DFT results

With SevenNet-0 (machine-learned potential), we obtain for trigonal intermetallic NbIr2Cu3Al2 (P3m1, No. 156) a unit-cell volume (Z = 1) of 119.2 Å³.
Calculations on ZrGeSi2O8 (C2) with r²SCAN yield a unit-cell volume (24 atoms) of 391.0 Å³ and a volume per atom of 16.29 Å³.